Simulation summary

V$_2$TaMoO$_8$ [Cm, #8] / DFT-r2SCAN (remark: another spin order may be lower) / total magnetic moment per formula unit: 5.00 μB
MnSO$_3$·H$_2$O [C2, #5] / r2SCAN+U / total spin moment: 0.00 μB per formula unit
GdBaLiS$_3$ [Cmcm, #63] / DFT-r2SCAN / magnetic moment: 0.00 μB per formula unit
calcite-type NiCO$_3$ / r2SCAN+D4 (remark: in its own antiferromagnetic order) / magnetic moment per formula unit: 0.00 μB